According to G0W0@HSE06 with spin-orbit coupling, GeSe in Cmcm (start: HSE06) has a G0W0 class margin of 0.38 eV and an E_inv (G0W0, negative for inverted bands) of 0.38 eV.